Computed values

Crystal, Symmetry, Functional, Excess of the least direct gap over the band gap by DD-r2SCANH [eV]
Mg1 Na2 S4 Sn1, I-4, DD-r2SCANH with spin-orbit coupling, 0.00
F3 Mg1 Na1, R3c, DD-r2SCANH, 0.00
Cu3VO4, I-42m, DD-r2SCANH with spin-orbit coupling, 0.16
Cl5 Cu1 Rb4, C2/m, DD-r2SCANH with spin-orbit coupling, 0.06
defect chalcopyrite HgGa2S4, -, DD-r2SCANH with spin-orbit coupling, 0.00
Rb2O2, Immm, DD-r2SCANH with spin-orbit coupling, 0.08
As1 Cl1 Hg2, Pmma, DD-r2SCANH with spin-orbit coupling, 0.00
HgIF, Pmmn, DD-r2SCANH with spin-orbit coupling, 0.12